Calculated properties

According to r²SCAN+D3(BJ), CuGaTe2 (space group Pm) (+1.6% biaxial strain in the (001) plane, other dimensions held) has an energy relative to the unstrained structure of 3.602 meV/atom and an average in-plane normal stress (+ tensile, − compressive) of 1.464 GPa.
According to rev-vdW-DF2, Cu6Mg2C (space group Fm-3m) has a heat of formation of 0.19 eV/atom.
At the r²SCAN with HSE06 band edges level, Mg substituting for In in calcite-type InBO3 (remark: further charges may be stable) shows a trap level Et − Ev (0/-1) of 1.23 eV and a trap depth Ec − Et (0/-1) of 3.48 eV.
At the r²SCAN level, Ga3V4Ti2C3 (space group C2/c) shows an avg. Bader charge (Ti) of 1.50 e, an avg. Bader charge (V) of 1.21 e, an avg. Bader charge (Ga) of -0.75 e and an avg. Bader charge (C) of -1.86 e.